DFT results

Within r2SCAN, contact part, Ca<sub>2</sub>Fe<sub>3</sub>O<sub>8</sub> in C2 (element: Fe) is found to have a Fe contact hyperfine field B<sub>c</sub> of 27.0 T.